Formula, Symmetry, Theory, Remark, Result
tetragonal ScLaRu2Sn2, No. 99, DFT (PBEsol), -, conventional cell volume (6 atoms) 135.9 Å³
orthorhombic ordered Zr0.25Ti0.75Si, No. 25, SevenNet-l3i5 (machine-learned potential), doubtful: it relaxed to a cell whose proportions differ from the given one's by over 8%, conventional cell volume 127.8 Å³; number of atoms in the cell 8; volume per atom 15.97 Å³